{"compound": "Mo₂BaF₈", "space_group": "Immm, #71", "system": "(010) surface plane, d_slab = 8.3 Å", "method": "r²SCAN", "remark": "not the ground state", "surface energy per unit area [J m⁻²]": 0.13}
{"compound": "GdSO₅H", "space_group": "P2₁/c, #14", "system": "(101̄) surface plane, O (out of O₄H₂) termination above O (out of GdO), S, O, Gd (out of GdO), O, O₃H₂ (out of O₄H₂) and O", "method": "r²SCAN", "surface energy per unit area [J m⁻²]": 0.55}
{"compound": "NiCr₃Si₄", "space_group": "R3, #146", "system": "(112̄0) surface plane", "method": "r²SCAN", "surface energy per unit area [J m⁻²]": 1.90}
{"compound": "Zn₄CdNi₃", "space_group": "I4̄2m, #121", "system": "(112) surface plane, without spin polarization", "method": "r²SCAN+rVV10", "remark": "perhaps lowered by a distortion", "surface energy per unit area [J m⁻²]": 0.32}
{"compound": "Nb₃YO₉", "space_group": "Pmc2₁, #26", "system": "(210) surface plane", "method": "r²SCAN", "surface energy per unit area [J m⁻²]": 0.74}
{"compound": "Ca3InP3", "space_group": "Pnma", "system": "(103) surface", "method": "r²SCAN", "surface energy per unit area [J m⁻²]": 0.83}
{"compound": "NiBa₂TeO₆", "space_group": "P3̄m1, #164", "system": "(101̄1) surface plane", "method": "r²SCAN+U", "remark": "may be polar", "surface energy per unit area [J m⁻²]": 1.01}
{"compound": "Ga₁₂Zn₅O₂N₁₄", "space_group": "Pm, #6", "system": "(110) surface plane", "method": "r²SCAN", "surface energy per unit area [J m⁻²]": 1.64}